Computed values

* Sc2(CN2)3 (space group R-3c), Al on Sc's site: r2SCAN with HSE06 band edges number of singly occupied orbitals in the +1 charge state 1, number of singly occupied orbitals in the 0 charge state 0.00
* Al1 N1 O2 Zn2 (space group Cmc21), V_Zn: r2SCAN with HSE06 band edges number of singly occupied orbitals in the -1 charge state 1, number of singly occupied orbitals in the -2 charge state 0.00
* ilmenite-type calcium tin oxide, Al_Sn: r2SCAN with HSE06 band edges number of singly occupied orbitals in the +2 charge state 1
* In1 P1 S4 (space group I-4), As_S: r2SCAN with HSE06 band edges number of singly occupied orbitals in the +1 charge state 0.00, number of singly occupied orbitals in the 0 charge state 1, number of singly occupied orbitals in the -1 charge state 0.00
* BS2 (boron disulfide) (space group P21/c), H_i: r2SCAN+rVV10 with HSE06 band edges number of singly occupied orbitals in the +1 charge state 0.00, number of singly occupied orbitals in the 0 charge state 1, number of singly occupied orbitals in the -1 charge state 0.00
* ordered In0.125Ga0.875As (space group F-43m), V_Ga, Wyckoff site 24g, x = 0.0, y = 0.25, z = 0.25: r2SCAN with HSE06 band edges number of singly occupied orbitals in the +1 charge state 0.00, number of singly occupied orbitals in the -1 charge state 0.00, number of singly occupied orbitals in the -2 charge state 1, number of singly occupied orbitals in the -3 charge state 0.00
* Nb3 Sb2 Te5 (space group I-43m), V_Nb: r2SCAN with HSE06 band edges (remark: further charges may be stable) number of singly occupied orbitals in the +1 charge state 0.00, number of singly occupied orbitals in the 0 charge state 1, number of singly occupied orbitals in the -1 charge state 0.00, number of singly occupied orbitals in the -2 charge state 1
* Ga2TeS2 (space group Cc), Te on Ga's site, site 4a at 0 0.07 0: r2SCAN+rVV10 with HSE06 band edges number of singly occupied orbitals in the +3 charge state 0.00, number of singly occupied orbitals in the +1 charge state 0.00, number of singly occupied orbitals in the 0 charge state 1, number of singly occupied orbitals in the -1 charge state 0.00, number of singly occupied orbitals in the -2 charge state 1, number of singly occupied orbitals in the -3 charge state 0.00